[r²SCAN+rVV10] orthorhombic Y4C5(010)/cubic Mg2Sn(110) stack: minimum interfacial distance = 2.23 Å, dipole-induced potential shift at the interface = -0.66 eV
[r²SCAN+rVV10] Bi(0001)–Al-terminated Ti2AlC(0001) interface: ideal work of separation (W_sep) = 0.780 J m⁻², metal–substrate work of adhesion Wa (not exceeding 2σ_metal) = 0.622 J m⁻², contact angle θ = 0 deg, interface spacing = 2.58 Å
[r2SCAN] Ag5PtPd2 [No. 71]: reflectance (λ = 450 nm) = 54 %, reflectance (λ = 550 nm) = 56 %, reflectance (λ = 633 nm) = 61 %, reflectance (λ = 650 nm) = 61 %
[r²SCAN with HSE06 band edges] ZnRb2H4 [No. 62], interstitial Zn (Zn_i): transition level ε(2+/+) measured from the VBM = 2.37 eV, transition level ε(2+/+) measured down from the CBM = 2.83 eV, transition level ε(+/0) measured from the VBM = 2.38 eV, transition level ε(+/0) measured down from the CBM = 2.81 eV, transition level ε(0/-) measured from the VBM = 4.67 eV, transition level ε(0/-) measured down from the CBM = 0.52 eV